Calculated properties

| formula | symmetry | functional | remark | result |
|---|---|---|---|---|
| Mg3 O5 Ru1 | Cmme, no. 67 | r²SCAN+U | - | net moment per formula unit 0.00 μB |
| Ga2 Si1 Te1 | I$\bar{4}$2d, no. 122 | r²SCAN+rVV10 | - | total magnetic moment 0.00 μB/formula unit |
| O3 W1 | P31m, no. 157 | DFT-r2SCAN | - | total spin moment 0.00 μB/formula unit |
| Ga5 Mn1 Pd6 | Cmmm, no. 65 | DFT-r2SCAN | - | net magnetic moment per formula unit 4.38 μB |
| NbMoSi | P-62m | DFT-r2SCAN | - | net magnetic moment 0.00 μB/formula unit |
| C6 Co12 Gd1 | R$\bar{3}$m, no. 166 | PBE+U | another spin order may be lower | total spin moment per formula unit 4.62 μB |
| Al5 Ga1 Y2 | Cmcm, no. 63 | DFT-r2SCAN | - | net moment 0.00 μB per formula unit |
| K12WO6 | R-3 | DFT-r2SCAN | - | total spin moment 0.00 μB/formula unit |
| Bi2 O2 Pb2 S3 | C2/m, no. 12 | r²SCAN+rVV10 | - | total magnetic moment per formula unit 0.00 μB |
| LiBr(ClO2) | C2/m | r²SCAN+D4 | - | magnetic moment 0.00 μB/formula unit |
| Co1 F6 Sn1 | R$\bar{3}$, no. 148 | vdW-DF-cx | other calculations of this phase find no net moment | net moment per formula unit 3.00 μB |
| Pd2 Ta1 V1 | P4mm, no. 99 | DFT-r2SCAN | another spin order may be lower | magnetic moment per formula unit 0.64 μB |